Simulation summary

Ba2Ru2Si2C in C2/m | r2SCAN meta-GGA | electronic DOS at the Fermi energy: 0.32 per eV per atom
RbNaCeS3 (rubidium sodium cerium sulfide) in P21/m, no. 11 | r2SCAN+rVV10 | density of states effective mass for electrons: 34 mₑ | effective density of states at the conduction band edge at room temperature: 5e+21 per cm³ | CB1–CB2 separation: 0.00 eV | hole effective mass: 4.7 mₑ | valence band DOS mass: 7.3 mₑ | effective density of states in the valence band at room temperature: 5e+20 per cm³
TiNi6Zn3 in P21/m | r2SCAN meta-GGA | number of electrons in occupied 3d states per Ti atom: 3.0 | centre of gravity of the occupied Ti 3d states with respect to the Fermi energy: -2.62 eV | number of electrons in occupied 3d states per Ni atom: 9.0 | centre of gravity of the occupied Ni 3d states with respect to the Fermi energy: -1.93 eV | number of electrons in occupied 3d states per Zn atom: 10 | centre of gravity of the occupied Zn 3d states with respect to the Fermi energy: -7.42 eV
KSb2(PO4)(SO4)2 in P-1, no. 2, electron transport | r2SCAN + SOC | absolute Seebeck coefficient S(T = 600 K) at doping level N = 1e+18 cm⁻³: -689 uV/K | absolute Seebeck coefficient S(T = 600 K) at doping level N = 1e+19 cm⁻³: -490 uV/K | absolute Seebeck coefficient S(T = 600 K) at doping level N = 1e+20 cm⁻³: -293 uV/K | absolute Seebeck coefficient S(T = 600 K) at doping level N = 1e+21 cm⁻³: -112 uV/K